Calculated properties

When Cu5Ga (Cmmm) (+2% biaxial strain in the (001) plane, other dimensions held) is calculated with DFT (PBEsol), the lowest ω_opt(Γ) (< 0 if imaginary) is 125.4 cm⁻¹. We ran DFT (r2SCAN) on tetragonal BaNi₂P₂ (I4/mmm, #139) (at 3 GPa) and found that its lowest ω_opt(Γ) (< 0 if imaginary) is 105.7 cm⁻¹. We ran DFT (r2SCAN) on orthorhombic ordered AlP₀.₂As₀.₆Sb₀.₂ (Imm2, #44) and found that its lowest ω_opt(Γ) (< 0 if imaginary) is 65.34 cm⁻¹, its average κ_L at room temperature is 38.70 W m-1 K-1 and its Tr(κ_L)/3 at room temperature with zero isotopic mass variance is 39.10 W m-1 K-1. When monoclinic ordered Cd₁.₅Zn₀.₅SnO₃ (C2, #5) is calculated with DFT (PBEsol), the lowest ω_opt(Γ) (< 0 if imaginary) is -66.33 cm⁻¹. When hexagonal CsScTe₂ (P6₃/mmc, #194) is calculated with hybrid DFT (HSE06), the lowest ω_opt(Γ) (< 0 if imaginary) is 29.44 cm⁻¹. When cubic Hf₂FeCu (Fm3̄m, #225) is calculated with DFT (r2SCAN), the lowest ω_opt(Γ) (< 0 if imaginary) is 138.9 cm⁻¹. When tetragonal CsLi₂SeCl (I4mm, #107) is calculated with vdW-DF2, the lowest ω_opt(Γ) (< 0 if imaginary) is 60.87 cm⁻¹. When La2Ir2Ni (Immm) (+3% biaxial strain in the (001) plane) is calculated with DFT (PBEsol), the lowest ω_opt(Γ) (< 0 if imaginary) is 65.89 cm⁻¹. When tetragonal ZrTaRu₂ (P4/mmm, #123) is calculated with PET-OMat-S (machine-learned potential), the lowest ω_opt(Γ) (< 0 if imaginary) is 99.38 cm⁻¹. When rhombohedral Sr₂BiCl (R3̄m, #166) is calculated with AM05, the lowest ω_opt(Γ) (< 0 if imaginary) is 67.59 cm⁻¹. When tetragonal HfWO₄ (P4/nmm, #129) is calculated with PET-OMat-S (machine-learned potential), the lowest ω_opt(Γ) (< 0 if imaginary) is 87.44 cm⁻¹. We ran Tersoff (force field) on rhombohedral ordered Ge₀.₆Si₀.₄ (R3̄m, #166) and found that its lowest ω_opt(Γ) (< 0 if imaginary) is 69.44 cm⁻¹. When tetragonal LiAgAl₂ (P4/mmm, #123) is calculated with PET-OMat-S (machine-learned potential), the lowest ω_opt(Γ) (< 0 if imaginary) is 135.2 cm⁻¹. When rhombohedral ordered PbS₀.₄Se₀.₆ (R3̄m, #166) is calculated with hybrid DFT (HSE06), the lowest ω_opt(Γ) (< 0 if imaginary) is 19.40 cm⁻¹. We ran PET-OMAD-S (machine-learned potential) on orthorhombic PtBiTe (Pmn2₁, #31) (+2.4% uniaxial strain along [001], other dimensions held) and found that its lowest ω_opt(Γ) (< 0 if imaginary) is 46.26 cm⁻¹. When InPO4 (F-43m) is calculated with DFT (r2SCAN), the lowest ω_opt(Γ) (< 0 if imaginary) is -118.7 cm⁻¹. When Cu2SnSTeSe (P21) is calculated with PET-MAD-S 1.6 (machine-learned potential), the lowest ω_opt(Γ) (< 0 if imaginary) is 39.32 cm⁻¹. We ran SevenNet-l3i5+D3(BJ) (machine-learned potential) on trigonal ordered W₀.₂₅Mo₀.₇₅SeTe (P3m1, #156) and found that its lowest ω_opt(Γ) (< 0 if imaginary) is 10.38 cm⁻¹. When monoclinic MgNb₂O₆ (C2/m, #12) (on the lattice of MgV2O6) is calculated with MACE-MPA-0 (machine-learned potential), the lowest ω_opt(Γ) (< 0 if imaginary) is 85.37 cm⁻¹. When tetragonal Hf₃Zn₂In (P4/mmm, #123) (+0.5% uniaxial strain along [001]) is calculated with hybrid DFT (HSE06), the lowest ω_opt(Γ) (< 0 if imaginary) is 61.15 cm⁻¹. When triclinic SrAg₂SiS₃Se (P1, #1) is calculated with hybrid DFT (HSE06), the lowest ω_opt(Γ) (< 0 if imaginary) is 23.41 cm⁻¹. When W4MoAl (P4/mmm) is calculated with hybrid DFT (HSE06), the lowest ω_opt(Γ) (< 0 if imaginary) is 71.10 cm⁻¹. When tetragonal Cu₃SbSe₄ (I4̄2m, #121) is calculated with DFT (PBEsol), the lowest ω_opt(Γ) (< 0 if imaginary) is 58.59 cm⁻¹. We ran DFT (PBEsol) on NbRuIrCo (Pmmm) (at 4.5 GPa) and found that its lowest ω_opt(Γ) (< 0 if imaginary) is 150.6 cm⁻¹.